Ru2Ir [I4/mmm], with the lattice vectors of IrPt2; DFT-r2SCAN (remark: doubtful); basal-plane resistivity due to electron-phonon scattering at room temperature: 17.79 μΩ cm; phonon-limited resistivity along the c axis at room temperature: 20.30 μΩ cm; electron-phonon interaction constant lambda: 1.081; electron mean free path at room temperature: 3.075 nm
Ti4GeSiC2 [P-6m2]; DFT-r2SCAN; basal-plane resistivity due to electron-phonon scattering at room temperature: 17.47 μΩ cm; phonon-limited resistivity along the c axis at room temperature: 36.94 μΩ cm; electron-phonon interaction constant lambda: 0.333; electron mean free path at room temperature: 7.030 nm
Pd4V3 [P6/mmm]; DFT-PBEsol; basal-plane resistivity due to electron-phonon scattering at room temperature: 31.86 μΩ cm; phonon-limited resistivity along the c axis at room temperature: 23.95 μΩ cm; electron-phonon interaction constant lambda: 0.533; electron mean free path at room temperature: 3.992 nm
AuHf2C [R3m], with the lattice vectors of Nb2AuC; DFT-PBEsol; basal-plane resistivity due to electron-phonon scattering at room temperature: 26.78 μΩ cm; phonon-limited resistivity along the c axis at room temperature: 94.70 μΩ cm; electron-phonon interaction constant lambda: 0.731; electron mean free path at room temperature: 2.803 nm